[PET-OMat-S (machine-learned potential)] AuIn4 (Ccce), (110) surface, 5.6 Å film: E_surf = 0.35 J m-2
[DFT (PBE)] La2Fe (P4_2/mnm, tetragonal), (101) surface, without spin polarization: E_surf = 0.64 J m-2
[MACE-MPA-0 (machine-learned potential)] chalcopyrite CuGaTe2 (I-42d), (110) surface, 4.2 Å film: E_surf = 0.27 J m-2
[DFT (PBE)] BaLaIr4 (F-43m, cubic), (111) surface, another termination: E_surf = 1.17 J m-2